We ran r2SCAN+rVV10 with HSE06 band edges on carbon on the phosphorus site (C_P) in ordered Sr0.5Ca0.5P (#189) (site 4h at 1/3 2/3 0.31) and found that its ε(+/0) − E_v is 0.49 eV, its donor ionization energy (+/0) is 0.64 eV, its acceptor ionization energy (0/-) is 0.97 eV and its E_c − ε(0/-) is 0.17 eV.
We ran HSE on F on O's site in LiCl·H2O (Cmcm) and found that its ε(+/-) − E_v is 3.31 eV and its E_c − ε(+/-) is 3.63 eV.
When a vacant palladium site (Va_Pd) in Ge1 Pd1 S2 Se1 (#12) is calculated with r2SCAN+rVV10 with HSE06 band edges, the ε(-/2-) − E_v is 1.49 eV and the E_c − ε(-/2-) is 0.55 eV.
We ran r²SCAN on tantalum on the tungsten site (Ta_W) in a-O75W25 (mean over sites) (remark: the same calculation in HSE06 failed its lab check; a learned potential made the glass) and found that its acceptor ionization energy (0/-) is 0.41 eV, its ε(-/2-) − E_v is 2.70 eV and its ε(2-/3-) − E_v is 2.95 eV.